Simulation summary

We ran r2SCAN on Fe3Ni24AlSi4 in Pm-3m and found that its cell volume (Z = 1) is 340.8 Å³.
When Sc2InN3 in P-3m1 is calculated with PBEsol, the cell volume is 69.57 Å³ and the number of atoms in the cell is 6.
When Sr2PdGa in Amm2 is calculated with r2SCAN+rVV10, the cell volume is 233.1 Å³ and the number of atoms in the cell is 8.
When Ru2Rh in C2/c is calculated with LDA, the cell volume (12 atoms) is 157.0 Å³.
We ran PBEsol on Hg2Cd3S2Te3 in Imm2 and found that its cell volume is 605.8 Å³ and its number of atoms in the cell is 20.
When trigonal Te in P3_121 is calculated with MACE-MPA-0+D3(BJ) (machine-learned potential) (remark: doubtful: it relaxed to a cell whose proportions differ from the given one's by over 8%), the cell volume (3 atoms) is 92.48 Å³ and the volume per atom is 30.83 Å³.
When pyrochlore Cd2Ta2O7 is calculated with r2SCAN+D3(BJ)-ATM, the cell volume is 1116 Å³ and the number of atoms in the cell is 88.
We ran r2SCAN+rVV10 on Re4S2Te3Se3 in Pm and found that its cell volume is 257.7 Å³ and its number of formula units Z is 1.